Calculated properties

TiIr3Zn2 (Cmmm) by r2SCAN => imaginary part of the interband dielectric function at 3 eV 24, imaginary part of the interband dielectric function at 5 eV 9.5
nickel manganese oxide NiMn2O6 (P-31m), (10-10) facet, top layer MnO2, then NiO2 by r2SCAN => sphere-integrated magnetic moment of the topmost manganese atoms 0.78 μ_B, sphere-integrated magnetic moment of the topmost nickel atoms 1.58 μ_B
BaZnO2 (P3121), -2% uniaxial strain along [1-100] by PBEsol => lowest zone-center optical phonon frequency (negative if imaginary) 68.52 cm^-1
mercury thallium sulfide Hg3Tl2S2 (Cmmm) by r2SCAN+rVV10 => average Hg Bader charge 0.12 e, average Tl Bader charge 0.56 e, average S Bader charge -0.75 e